Simulation summary

* Ca$_3$Bi$_3$As$_2$PS$_3$ (Cm, monoclinic): DFT (r2SCAN) conventional cell volume (Z = 2) 613.3 Å³
* Cu3Bi (I4/mmm): DFT (r2SCAN) conventional cell volume 125.5 Å³, number of atoms in the cell 8
* La$_2$PuTaN$_5$ (Cmc2$_1$, orthorhombic): DFT (r2SCAN) conventional cell volume 554.8 Å³, number of formula units Z 4, volume per atom 15.41 Å³
* Co$_2$Ti$_3$Nb(PO$_4$)$_6$ (R3, rhombohedral): r²SCAN+U conventional cell volume (hexagonal axes, Z = 3) 1344 Å³
* Pd$_8$O$_4$BrCl$_7$ (P1, triclinic): DFT (r2SCAN) conventional cell volume (20 atoms) 402.2 Å³
* Zn$_8$S$_7$Se (P3m1, trigonal): DFT (LDA) conventional cell volume 305.3 Å³, number of formula units Z 1
* Sc$_3$IrSi$_3$ (Pnma, orthorhombic): DFT (r2SCAN) conventional cell volume (28 atoms) 476.6 Å³, volume per atom 17.02 Å³
* LaRh (Cmcm, orthorhombic): optB88-vdW conventional cell volume (Z = 4) 189.8 Å³
* TiAl$_2$Ge (I4/mmm, tetragonal): DFT (r2SCAN) conventional cell volume 123.9 Å³, number of atoms in the cell 8
* V$_6$ZnIn (P4/mmm, tetragonal): DFT (r2SCAN) conventional cell volume 118.7 Å³, number of formula units Z 1
* SrIn$_2$As$_2$ (R$\bar{3}$m, rhombohedral): DFT (r2SCAN) conventional cell volume (hexagonal axes) 428.6 Å³, number of atoms in the cell 15
* Be2Zn3CdSe2S2Te2 (P1): PET-MAD-S 1.6+D3(BJ) (machine-learned potential) conventional cell volume (12 atoms) 262.1 Å³
* TiZrO4 (P21/c): MACE-MPA-0 (machine-learned potential) conventional cell volume 143.2 Å³, number of formula units Z 2, volume per atom 11.94 Å³
* Nb2W2CN3 (Pm): DFT (PBEsol) conventional cell volume (Z = 1) 83.28 Å³
* Y$_5$Sb$_4$Se (Immm, orthorhombic): r²SCAN+rVV10 conventional cell volume 568.0 Å³, number of atoms in the cell 20
* orthorhombic inverse perovskite Sr$_3$SiO: MACE-MPA-0+D3(BJ) (machine-learned potential) conventional cell volume 495.5 Å³, number of atoms in the cell 20
* Pt$_2$Fe$_7$ (P$\bar{3}$1m, trigonal): DFT (r2SCAN) (remark: doubtful: the cells may be in different spin or electronic states, so their differences needn't come from the stated change) conventional cell volume 117.5 Å³, number of formula units Z 1, volume per atom 13.06 Å³
* K$_4$SeTe (R$\bar{3}$m, rhombohedral): DFT (PBEsol) conventional cell volume (hexagonal axes) 726.7 Å³, number of formula units Z 3, volume per atom 40.37 Å³
* RhNiAl$_2$ (P4/mmm, tetragonal): DFT (PBE) conventional cell volume 51.46 Å³, number of formula units Z 1
* Hf$_2$OsIn (P4/mmm, tetragonal): DFT (LDA) conventional cell volume 74.51 Å³, number of formula units Z 1
* HfZr$_4$Se$_{10}$ (R$\bar{3}$m, rhombohedral): MACE-MPA-0 (machine-learned potential) conventional cell volume (hexagonal axes, 45 atoms) 1065 Å³
* Rb2CuMgF6 (Pmmm): DFT (r2SCAN) conventional cell volume 546.4 Å³, number of formula units Z 4
* ScTe (P6$_3$/mmc, hexagonal): SCAN+rVV10 conventional cell volume (8 atoms) 201.4 Å³
* SnGeSb4Se8 (C2/m): rVV10 conventional cell volume (28 atoms) 774.0 Å³, volume per atom 27.64 Å³
* CdSe (R3m, rhombohedral): DFT (PBEsol) conventional cell volume (hexagonal axes, 18 atoms) 506.3 Å³, volume per atom 28.13 Å³
* Ca2Ge (Pnma): vdW-DF-cx conventional cell volume (Z = 4) 323.5 Å³, volume per atom 26.96 Å³
* Sc$_{10}$V$_{10}$C$_{19}$ (R$\bar{3}$m, rhombohedral): DFT (r2SCAN) conventional cell volume (hexagonal axes) 1275 Å³, number of formula units Z 3
* In$_3$AlNP$_3$ (Amm2, orthorhombic): GFN1-xTB (tight binding) conventional cell volume (16 atoms) 360.3 Å³, volume per atom 22.52 Å³
* LaZn$_5$ (P6/mmm, hexagonal): AM05 conventional cell volume 103.2 Å³, number of formula units Z 1, volume per atom 17.20 Å³
* K$_3$Tl$_4$I$_8$ (C2/m, monoclinic): r²SCAN+rVV10 conventional cell volume 1336 Å³, number of formula units Z 2, volume per atom 44.54 Å³
* LaNi$_2$B$_2$C (I4/mmm, tetragonal): DFT (r2SCAN) conventional cell volume (12 atoms) 139.6 Å³
* CuGaW$_2$O$_8$ (C2/c, monoclinic): DFT (r2SCAN) conventional cell volume (Z = 4) 517.6 Å³